Simulation summary

| Crystal | Symmetry | Theory | Remark | Result |
|---|---|---|---|---|
| Mn5CuSe6 | R-3, No. 148 | PBE | not the ground state | cell volume V (hexagonal axes) 672.7 Å³; number of atoms in the cell 36 |
| TiO2-B | - | SevenNet-l3i5 (machine-learned potential) | - | volume of the unit cell 293.5 Å³; number of atoms in the cell 24 |
| Fe2Pt2Pd5 | C2/m, No. 12 | EAM (force field) | - | unit cell volume (Z = 2) 250.3 Å³ |
| Cs3SbO4 | Imm2 | PBEsol | - | conventional cell volume (16 atoms) 415.0 Å³ |
| MgAl5 | P2/m, No. 10 | PBEsol | - | unit cell volume (6 atoms) 102.8 Å³ |
| InCl | Pm-3m | r2SCAN+rVV10 | - | cell volume 53.56 Å³; number of atoms in the cell 2 |
| SrAu2O4 | I4_1/a, No. 88 | r2SCAN | - | volume of the conventional unit cell 393.2 Å³; number of formula units Z 4 |
| ordered ZnSe0.25S0.75 | P-43m, No. 215 | PBEsol+D3(BJ) | - | volume of the conventional unit cell (8 atoms) 159.3 Å³ |
| α-quartz SiO2 | P3121 | PBEsol | - | unit-cell volume 116.1 Å³; number of formula units Z 3 |
| CdHg2Te3 | Cmc21 | r2SCAN | - | cell volume (Z = 4) 852.0 Å³; volume per atom 35.50 Å³ |
| MgAl2SiO6 | P2_1/c, No. 14 | r2SCAN | - | unit cell volume 386.8 Å³; number of atoms in the cell 40 |
| K3CaY3Te7 | P3m1, No. 156 | r2SCAN | - | unit cell volume (14 atoms) 499.0 Å³ |
| FeCo3Ni3Ge | P4mm, No. 99 | PBEsol | - | unit cell volume 85.90 Å³; number of atoms in the cell 8 |
| GaInS3 | R-3 | PBEsol | - | volume of the conventional unit cell (hexagonal axes, Z = 6) 597.0 Å³ |
| Co2Si | Pnma | r2SCAN | - | volume of the unit cell (Z = 4) 125.3 Å³ |
| Cs6CoZnCl10 | I-42m, No. 121 | PBEsol | - | unit cell volume 1192 Å³; number of atoms in the cell 36 |